DFT results

FeBe (P4/mmm) by r2SCAN => mean atomic volume 9.6 Å^3/atom
B5PN2Sb2 (Imm2) by BLYP => mean atomic volume 12.3 Å^3/atom
Ba2AgPuO6 (I4/m) by r2SCAN => mean atomic volume 16.0 Å^3/atom
Ca2FePdH6 (P-3m1) by r2SCAN => mean atomic volume 10.4 Å^3/atom
AsSe2 (C2) by r2SCAN+rVV10 => mean atomic volume 26.7 Å^3/atom
Mg3Zn3S2Te4 (P1) by r2SCAN => mean atomic volume 27.4 Å^3/atom
Pt2CuZn (I4/mmm) by PET-OMAD-S (machine-learned potential) => mean atomic volume 13.6 Å^3/atom
Sr6Bi2PS (P2_1/c) by r2SCAN+rVV10 => mean atomic volume 35.9 Å^3/atom
Li4Zn(NH2)6 (C222_1) by r2SCAN => mean atomic volume 8.2 Å^3/atom
Li3Ge2Cl7 (Cmc2_1) by r2SCAN => mean atomic volume 22.5 Å^3/atom
ordered W0.375Mo0.625 (Fmmm) by EAM (force field) => mean atomic volume 15.8 Å^3/atom
Rb2SrCdI6 (I4/m) by r2SCAN+rVV10 => mean atomic volume 43.7 Å^3/atom
MnPd8Sb2 (Imm2) by r2SCAN => mean atomic volume 16.4 Å^3/atom
calcium orthovanadate (C2/m) by r2SCAN => mean atomic volume 12.9 Å^3/atom
Rb3Ca4F12 (Im-3) by r2SCAN => mean atomic volume 18.7 Å^3/atom
Gd0.25Ho0.75TaO4 (P2/c), randomly mixed alloy by r2SCAN => mean atomic volume 12.2 Å^3/atom